triclinic RuP4, P vacancy, Wyckoff site 2i, x = 0.27, y = 0.43, z = 0.45 | DD-RSH-CAM (remark: further charges may be stable) | triple acceptor level (2-/3-) above Ev: 1.63 eV | triple acceptor level (2-/3-) below Ec: 0.14 eV
FeCaSi2 (Cmcm, orthorhombic), 10 GPa | r2SCAN | net magnetic moment μ: 0.0 μ_B/atom
rhombohedral TiBaO3 (R3m, rhombohedral), (0001)-plane biaxial strain: +2.4%, cell clamped out of plane | PBEsol | E_strained − E_unstrained: 14.32 meV per atom | mean in-plane normal stress in the tension-positive convention: 6.989 GPa
zircon-type CeSiO4, O interstitial | r2SCAN with HSE06 band edges | double donor level (2+/+) above Ev: 0.49 eV | double donor level (2+/+) below Ec: 2.69 eV | donor level (+/0) above Ev: 1.02 eV | donor level (+/0) below Ec: 2.16 eV | transition level (0/2-) above Ev: 2.84 eV
MnTiTe4 (C2/m, monoclinic), 6 GPa | rev-vdW-DF2 | D(E) averaged from about 0.2 eV below to about 0.2 eV above EF: 0.599 states/eV per atom | DOS spin polarization near EF: -21.38 % | highest spin moment of any atom: 2.500 μB
NaScO2(0001)/Rb2PtC2(10-10) junction | r2SCAN+rVV10 with HSE06 band edges | ΔEv (film relative to the substrate): -1.65 eV | ΔEc (film relative to the substrate): 2.65 eV
TiIn2O5 (Pnma, orthorhombic), Ti vacancy | r2SCAN with HSE06 band edges | transition level (4+/3+) above Ev: 0.69 eV | transition level (4+/3+) below Ec: 3.00 eV | donor level (+/0) above Ev: 1.86 eV | donor level (+/0) below Ec: 1.83 eV | acceptor level (0/-) above Ev: 2.01 eV | acceptor level (0/-) below Ec: 1.68 eV
Cu4ScY (Immm, orthorhombic) | r2SCAN | CIELAB lightness L*: 82 | CIELAB a* (+ red, − green): 11 | color parameter b*: 18 | chroma in the CIE L*a*b* colour space: 22
SnAuY (P6_3mc, hexagonal) | r2SCAN | DOS at the Fermi level (SOC included): 0.12 per eV per atom
TiGaSi (Cmcm), at 6 GPa | PBEsol | lowest ω_opt(Γ) (< 0 if imaginary): 120.3 1/cm
Pt2SnBi3 (Pm) | r2SCAN+rVV10 | ħω_p: 4.38 eV | root mean square (RMS) electron velocity on the Fermi surface: 8.26 ×10⁵ m/s | ρλ: 21.9 ×10⁻¹⁶ Ω m² | smallest intraband plasma frequency: 3.32 eV | max. plasma freq.: 5.06 eV | ρλ along the most favorable axis: 15.9 ×10⁻¹⁶ Ω m²
PaK2TeO6 (P4mm, tetragonal) | r2SCAN | intensity reflection coefficient at 450 nm: 17 % | intensity reflection coefficient at 550 nm: 16 % | intensity reflection coefficient at 633 nm: 13 % | intensity reflection coefficient at 650 nm: 12 %
AlNiMnW (F-43m, cubic), [001], [110] shear strain component = +3% | r2SCAN | lowest ω_opt(Γ) (< 0 if imaginary): 176.6 1/cm
Bi3In5S12 (C2/m), S vacancy, site 4i at 0.19 0 0.35 | r2SCAN with HSE06 band edges (remark: further charges may be stable) | transition level (2+/0) above Ev: 1.60 eV | transition level (2+/0) below Ec: 0.49 eV
W3B2 (Cmmm, orthorhombic) | PBEsol | net magnetic moment μ: 0.0 μ_B/atom
BiBa2 (101) surface (I4/mmm, tetragonal), Ba termination above Ba and Bi and, on the other side, Ba termination above Bi | r2SCAN+rVV10 | averaged surface energy E_surf: 0.52 J m-2 | directionally averaged mean tensile surface stress f: 0.6 N/m
Sc2O2Se (P6_3/mmc, hexagonal) | r2SCAN+SOC | intrinsic Seebeck coefficient along the a axis at 900 K: 154 μV K⁻¹ | c-axis Seebeck coefficient αc (undoped, T = 900 K): -675 μV K⁻¹
Sn2In2Ba (I4/mmm, tetragonal) | r2SCAN | CIELAB lightness L*: 81 | CIELAB a* (+ red, − green): 0.00 | color parameter b*: -2 | chroma in the CIE L*a*b* colour space: 2
amorphous 91SiO2-9ZrO2 (mol%) | r2SCAN+rVV10 (remark: a learned potential made the glass; the cells have voids; this method failed its lab check; its conductivities tend to be low) | thermal conductivity at 100 K from Allen-Feldman theory: 0.416 W/(m·K) | thermal conductivity at 150 K from Allen-Feldman theory: 0.576 W/(m·K) | thermal conductivity at 200 K from Allen-Feldman theory: 0.686 W/(m·K) | thermal conductivity at 250 K from Allen-Feldman theory: 0.767 W/(m·K) | thermal conductivity at 400 K from Allen-Feldman theory: 0.913 W/(m·K) | thermal conductivity at 500 K from Allen-Feldman theory: 0.967 W/(m·K)
Ho2S3 (Pnma, orthorhombic) | r2SCAN | C44: 56.7 GPa | C55: 47.9 GPa | C66: 44.5 GPa
Rb2PbO3 (Cmc21) | r2SCAN | powder d_eff: 3.43 pm/V | maximum second-order NLO coefficient d for co-polarized fundamental and SH waves: 5.01 pm/V | Miller δ: 0.234 pm/V
Ga2InBa2 (C2/c, monoclinic) | r2SCAN | theoretical band-gap energy: 0.0 eV
perovskite KCuF3 (I4/mcm) | r2SCAN shifted to the HSE06 gap | threshold energy for direct absorption of 1 per micrometer: 4.47 eV | theoretical absorption onset relative to the band gap: 0.04 eV | threshold energy for direct absorption of 10 per micrometer: 4.47 eV | direct absorption coefficient at 589 nm: 0.00 per μm | photovoltaic efficiency limit of a 0.5 μm film from direct optical transitions: 0.0 %
Ba3SiSe2S2O (Cm, monoclinic) | AK13 (remark: doubtful) | average electron effective mass: 1.00 mₑ